Computed values

At the a thermal average over PBEsol's bands (fitted to HSE06's, with spin-orbit coupling) level, Al2CS (I-42d, No. 122) shows a hole transport effective mass m*σ from HSE06 bands of 0.837 m0.

According to a thermal average over PBEsol's bands (fitted to HSE06's, with spin-orbit coupling), LuAgTe2 (P3m1) (carriers: holes) has a hole transport effective mass m*σ from HSE06 bands of 0.288 m0.